DFT results

At the HSE06 level, Na3PmEr2S6 (C2/m) (remark: 4f levels left out) shows a calculated E_g^dir of 3.56 eV.

According to RPBE, spinel CdCr2O4 (Fd-3m) (remark: of the electrons alone, at long wavelengths) has a RI of 2.45 and a refractive index anisotropy (Δn) of 0.000.

At the HSE12 level, a (101)-oriented Ca3Ga2O6 surface (I4/mmm) (film 11.1 angstroms in thickness) shows a surface ionisation energy of 6.42 eV.

At the r2SCAN level, ZrNbO4F (P222_1) shows an optical dielectric constant of 4.27, an ionic dielectric constant of 21.9, a RI of 2.07, a refractive index anisotropy (Δn) of 0.289, a sub-gap reflectivity R of 0.121 and an α_e of 11.6 Å³ per formula unit.

At the r²SCAN+rVV10 shifted to the HSE06 gap level, Rb2Tl2PbCl6 (C2/m) shows a long-wavelength refractive index of 1.84, an optical dielectric constant of 3.39, a real part of the complex refractive index at 589 nm of 1.90, a double refraction at long wavelengths of 0.030, a birefringence Δn at 589 nm of 0.041 and a constringence of 21.

At the r2SCAN level, the (001) surface of sodium orthothioborate (Na3BS3) (C2/c) (top layer a half layer of Na, then BS3, from the bulk band edges) shows a surface ionisation energy of 3.99 eV.

According to r2SCAN, Sc2MgAu4Zn (R-3m) has an elastic stiffness constant C11 of 160 GPa, an elastic stiffness constant C12 of 97.3 GPa, an elastic stiffness constant C13 of 83.3 GPa, an elastic stiffness constant C33 of 173 GPa, an elastic stiffness constant C44 of 17.5 GPa and an elastic stiffness constant C14 of -6.4 GPa.

According to r2SCAN, SrAlGeH (P3m1) has a static dielectric constant κ of 17.6.

At the r²SCAN+rVV10 level, tantalum oxide tribromide (TaOBr3) (C2/m) shows an effective electron mass at 12° to the c direction of 3.2 m_0, an electron effective mass along the b axis of 4.7 m_0 and a m_n* at 12° to the bc-plane normal of 8.4 m_0.

At the optB86b-vdW level, a (110)-oriented MgLaAgIn surface (F-43m) (film 5.1 angstroms in thickness) shows a density of states within about 0.2 eV of the Fermi energy of 1.092 states/eV per atom.

At the r²SCAN+rVV10 level, C4H4Br2O2 (Pbca) shows a closest C–H contact distance of 1.09 Å, a closest C–O contact distance of 1.21 Å and a closest C–Br contact distance of 1.94 Å.

According to PBE0, the complex formed by lanthanum substituting for zirconium and silicon substituting for hafnium in hafnium zirconate (HfZrO4) (Pc) (long-range-ordered alloy) (remark: the host may rearrange around La_Zr–Si_Hf(+2); the host may rearrange around La_Zr(+1)) has a binding energy of the complex for (La_{Zr}–Si_{Hf})•• formed from La_{Zr}• + Si_{Hf}• (energy cost of separating the pair) of 0.80 eV.

According to r2SCAN, PtAuZn (P2/m) has a Pt 5d partial density of states at the Fermi level per eV per Pt atom of 0.17, an Au 5d partial density of states at the Fermi level per eV per Au atom of 0.076 and a Zn 3d partial density of states at the Fermi level per eV per Zn atom of 0.007.

According to HSE06 + SOC, silver bismuth sulphide (AgBiS2) (R-3m) has a S_undoped(600 K) of 128 μV/K and a S_undoped(900 K) of 146 μV/K.

At the r2SCAN level, Pt4CuSn (C2/m) shows an elastic stiffness constant C46 of -14.9 GPa.

According to r²SCAN+rVV10, F-43m SiC(110) covered by P4/nmm Ta2Se(001) has a shortest interatomic distance across the interface of 3.00 Å and a dipole-induced potential shift at the interface of -1.18 eV.

At the r2SCAN level, ZrNiRhZn (I-4m2) shows a magnitude of e²qQ/h at the Ni site of 0.820 MHz, a highest Ni NQR frequency of 0.410 MHz, a principal EFG component V_zz at the Rh site of 1.08 ×10²¹ V/m², an EFG asymmetry parameter η at the Rh site of 0.00, a principal EFG component V_zz at the Zn site of -1.39 ×10²¹ V/m² and an EFG asymmetry parameter η at the Zn site of 0.00.

At the PBEsol level, NiAs-type aluminium arsenide (P6_3/mmc) (+2.4% (0001) biaxial strain) shows a softest optical mode frequency at q = 0 (negative if unstable) of 158.7 cm^-1.

According to r2SCAN, a (100)-oriented Nb6BiSb surface (F4_132) has a work function Φ of 3.77 eV.

According to r²SCAN+U, LaMgMnSnO6 (Pc) has a per-atom electron population of the occupied Sn(5s) states of 0.6, a tin 5s band centre (filled states only, valence band top at zero) of -7.06 eV, a per-atom electron population of the occupied Sn(5p) states of 0.9, a tin 5p band centre (filled states only, valence band top at zero) of -4.44 eV, a per-atom electron population of the occupied O(2p) states of 5.0 and an oxygen 2p band centre (filled states only, valence band top at zero) of -2.70 eV.

According to r²SCAN+rVV10 with HSE06 band edges, R-3m BaTiF6(10-10) on P21/c TaON(100) has a VBO (BaTiF6 − TaON) of -3.84 eV and a CBO (BaTiF6 − TaON) of -0.275 eV.

At the r2SCAN level, Ba5Al2Sn5 (C2/m) shows an atomic volume of 36.8 Å³ per atom.

According to r2SCAN, WGaAl4 (P6322) has an interband imaginary permittivity ε″ at 0.5 eV of 15, an interband imaginary permittivity ε″ at 0.75 eV of 17, an interband imaginary permittivity ε″ at 1 eV of 24, an interband imaginary permittivity ε″ at 1.25 eV of 21, an interband imaginary permittivity ε″ at 1.5 eV of 31 and an interband imaginary permittivity ε″ at 2 eV of 29.

At the r2SCAN level, TiNbSn (P6_3/mmc) shows a net magnetization of 0.00 μB/atom.